According to SOGGA11, mercury zinc sulfide (Hg3ZnS4) in Amm2, orthorhombic has a unit cell volume of 427.5 Å³ and a number of formula units Z of 2. At the r²SCAN level, Hf2SiGe in C2/m, monoclinic shows a unit cell volume of 144.5 Å³ and a number of atoms in the cell of 8.